Q: What does r2SCAN+rVV10 give for amorphous Al2O3–HfO2–La2O3 (57.3 mol% Al2O3, 29.1 mol% HfO2, 13.7 mol% La2O3) (remark: a learned potential made the glass)?
A: The average Al Born effective charge Z* is 2.78 e, the average Hf Born effective charge Z* is 4.63 e, the average La Born effective charge Z* is 4.04 e and the average O Born effective charge Z* is -2.07 e.

Task: estimate the r2SCAN+rVV10 result for amorphous SiO2–La2O3–ZrO2 (59.4 mol% SiO2, 14.3 mol% La2O3, 26.3 mol% ZrO2) (remark: a learned potential made the glass).
Answer: average La Born effective charge Z* 4.07 e, average O Born effective charge Z* -2.06 e, average Si Born effective charge Z* 3.35 e and average Zr Born effective charge Z* 4.73 e

Q: What does r2SCAN+rVV10 give for amorphous La2O3–HfO2 (40.8 mol% La2O3, 59.2 mol% HfO2) (remark: a learned potential made the glass)?
A: The average Hf Born effective charge Z* is 4.77 e, the average La Born effective charge Z* is 4.15 e and the average O Born effective charge Z* is -2.57 e.

Task: estimate the r2SCAN+rVV10 result for amorphous Nb50Zr50 oxide (remark: a learned potential made the glass).
Answer: average Nb Born effective charge Z* 5.91 e, average O Born effective charge Z* -2.52 e and average Zr Born effective charge Z* 5.42 e

Q: What does r2SCAN+rVV10 give for amorphous Si0.66Zr0.19La0.15O1.15N0.52 (remark: a learned potential made the glass)?
A: The average La Born effective charge Z* is 4.12 e, the average N Born effective charge Z* is -2.46 e, the average O Born effective charge Z* is -2.09 e, the average Si Born effective charge Z* is 3.30 e and the average Zr Born effective charge Z* is 4.63 e.

Q: What does r2SCAN+rVV10 give for amorphous B69N31 at 2.935 g/cm³ (remark: a learned potential made the glass)?
A: The average B Born effective charge Z* is 1.05 e and the average N Born effective charge Z* is -2.35 e.

Q: What does r2SCAN+rVV10 give for amorphous In2O3-ZnO (molar ratio 37.9:62.1) (remark: a learned potential made the glass)?
A: The average In Born effective charge Z* is 3.19 e, the average O Born effective charge Z* is -2.13 e and the average Zn Born effective charge Z* is 2.14 e.

Task: estimate the r2SCAN+rVV10 result for amorphous In2O3-ZnO (molar ratio 34.2:65.8) (remark: a learned potential made the glass).
Answer: average In Born effective charge Z* 3.18 e, average O Born effective charge Z* -2.12 e and average Zn Born effective charge Z* 2.12 e